Simulation summary

Pb2HoAl3O8 (Pn-3m, no. 224)
functional: r2SCAN meta-GGA
bulk modulus (K): 110 GPa